Computed values

At the r2SCAN level, Sc5CN4 (I4/m) shows a product λ⟨ω²⟩ of EPC constant and mean square phonon frequency in r2SCAN, with any SOC correction of 523 meV² and an ω_log of 43.9 meV.